Task: estimate the r²SCAN result for AlAgGeS<sub>4</sub> [I-4, tetragonal].
Answer: conventional cell volume (Z = 2) 318.1 Å³

Task: estimate the r²SCAN result for ordered Cd<sub>0.5</sub>Zn<sub>0.5</sub>Se [P3m1, trigonal].
Answer: conventional cell volume (4 atoms) 102.5 Å³

Task: estimate the r2SCAN+rVV10 result for RhBiS [P2<sub>1</sub>3, cubic].
Answer: conventional cell volume (Z = 4) 233.4 Å³

Task: estimate the Stillinger-Weber (force field) result for cubic zinc telluride.
Answer: conventional cell volume (8 atoms) 227.1 Å³ and volume per atom 28.39 Å³

Q: What does GGA-PBE give for Zr<sub>2</sub>P<sub>2</sub>S [P-3m1, trigonal]?
A: The conventional cell volume is 94.66 Å³ and the number of atoms in the cell is 5.

Task: estimate the MS-PBEl result for Mg2Zn2S3Te [Cmmm].
Answer: conventional cell volume 305.3 Å³, number of atoms in the cell 16 and volume per atom 19.08 Å³

Q: What does LDA give for SnHf<sub>2</sub>S<sub>6</sub> [P-3m1, trigonal]?
A: The conventional cell volume (9 atoms) is 190.2 Å³.

Task: estimate the GGA-PBE result for Ag2SrGeSe4 [I222].
Answer: conventional cell volume (16 atoms) 424.3 Å³